Computed values

Q: What does r2SCAN meta-GGA give for divanadium hydride [P4_2]?
A: The density ρ is 5.87 g/cm³, the cohesive energy is 4.02 eV atom⁻¹ and the electronic DOS g(E_F) is 0.83 per eV per atom.